Computed values

PBEsol+DMFT predicts that Zr8Ti in P6/mmm has a Sommerfeld parameter γ of 19.827 mJ/(mol K²).